Simulation summary

NbZr2Mo3N6 [P3m1] was studied in DFT (PBE), where its volume of the conventional unit cell equals 132.2 Å³, its number of formula units Z equals 1 and its volume per atom equals 11.02 Å³.
Within DFT (r2SCAN), Pu5Si3 [I4/mcm, No. 140] is found to have a cell volume V of 746.6 Å³ and a number of formula units Z of 4.
In2Al3As5 [I-4m2, No. 119] was studied in r2SCANh, where its volume of the unit cell equals 496.6 Å³ and its number of atoms in the cell equals 20.
Within DFT (PBEsol), ZnCd3As8 [P-3m1, No. 164] is found to have a volume of the conventional unit cell of 247.8 Å³, a number of formula units Z of 1 and a volume per atom of 20.65 Å³.
Within DFT (PBEsol), CaAuZn2Ge [I4mm, No. 107] is found to have a volume of the conventional unit cell of 188.9 Å³ and a number of formula units Z of 2.
Within DFT (r2SCAN), Rb(AsF3)(BF4) [P-1, No. 2] is found to have a unit cell volume of 310.6 Å³ and a number of formula units Z of 2.
Within DFT (PBEsol), In2GaAs2Sb [Cm, No. 8] is found to have a unit-cell volume of 339.0 Å³ and a number of atoms in the cell of 12.
Within hybrid DFT (HSE06), Cs2PbCd2Se4 [C2/m, No. 12] is found to have a volume of the unit cell (18 atoms) of 606.6 Å³ and a volume per atom of 33.70 Å³.
Within hybrid DFT (HSE06), La2PtTe [R-3m, No. 166] is found to have a volume of the conventional unit cell (hexagonal axes) of 373.2 Å³ and a number of formula units Z of 3.
Ba2GaTaO6 [Fm-3m] was studied in DFT-LDA, where its cell volume equals 509.0 Å³ and its number of atoms in the cell equals 40.
Within DFT-LDA, MoSi2-type OsAl2 is found to have a unit-cell volume of 80.94 Å³ and a number of formula units Z of 2.
Within DFT (r2SCAN), Ba2GaO3Cl [P4/nmm] is found to have a cell volume (Z = 2) of 248.5 Å³.
Within r2SCAN+rVV10, MnPt2AsF3 [Imma] is found to have a volume of the conventional unit cell (140 atoms) of 2225 Å³.
Ti2MoTc [Fm-3m, No. 225] was studied in DFT (r2SCAN), where its cell volume V equals 242.9 Å³ and its number of atoms in the cell equals 16.
Within DFT (r2SCAN), RuAg [P3m1] is found to have a volume of the conventional unit cell (Z = 3) of 92.43 Å³.
Within r2SCAN+D3(BJ), InAlS3 [Cmc21, No. 36] is found to have a conventional cell volume of 443.8 Å³ and a number of formula units Z of 4.
Within DFT (r2SCAN), IrNi3 [Imm2] is found to have a unit cell volume of 93.16 Å³ and a number of atoms in the cell of 8.
Within r2SCAN+rVV10, epsilon-indium(II) selenide is found to have a cell volume V (Z = 4) of 235.5 Å³ and a volume per atom of 29.44 Å³.
Within DFT (r2SCAN), LaOBr (lanthanum oxide bromide) [P4/nmm, No. 129] is found to have a unit cell volume of 130.8 Å³ and a number of formula units Z of 2.
Within DFT (r2SCAN), Mg2La [Fd-3m, No. 227] is found to have a cell volume (Z = 8) of 676.9 Å³ and a volume per atom of 28.20 Å³.
Sc2Pt3Si2 [Pbam, No. 55] was studied in DFT (PBEsol), where its volume of the conventional unit cell (14 atoms) equals 221.3 Å³ and its volume per atom equals 15.80 Å³.
Cr3Si-type Nb3Sb was studied in r2SCAN+SOC, where its unit-cell volume (8 atoms) equals 147.2 Å³.
Within PET-OMAD-S (machine-learned potential), ZrCoSi [Pnma, No. 62] is found to have a unit cell volume (12 atoms) of 172.3 Å³ and a volume per atom of 14.36 Å³.
NaCu2VTe4 [P-42m] was studied in DFT (PBEsol), where its unit cell volume (8 atoms) equals 251.9 Å³.
Within DFT (r2SCAN), Mo (molybdenum) [Im-3m, No. 229] is found to have a volume of the conventional unit cell (2 atoms) of 31.40 Å³.
Within DFT (r2SCAN), Sc3MgPd4 [R-3m] is found to have a volume of the conventional unit cell (hexagonal axes, Z = 3) of 417.1 Å³.
Mn4SSe3 [Cm, No. 8] was studied in DFT (r2SCAN) (remark: not the ground state), where its cell volume equals 400.8 Å³ and its number of formula units Z equals 2.
Within DFT (PBEsol), CrIr2 [C2/m, No. 12] is found to have a conventional cell volume of 79.31 Å³ and a number of formula units Z of 2.
Within DFT (r2SCAN), MgHgS2 [Pna21, No. 33] is found to have a unit-cell volume of 388.2 Å³ and a number of formula units Z of 4.
Within r2SCAN+U, Cu8Fe4Sc4Ti2O21 [P1, No. 1] is found to have a unit-cell volume of 459.8 Å³ and a number of formula units Z of 1.
Within r2SCAN+rVV10, Ga2BiAs [P-4m2] is found to have a cell volume of 107.0 Å³, a number of formula units Z of 1 and a volume per atom of 26.76 Å³.
AgInS2 (AIS) [Ama2, No. 40] was studied in DFT (r2SCAN), where its unit cell volume equals 790.1 Å³, its number of atoms in the cell equals 32 and its volume per atom equals 24.69 Å³.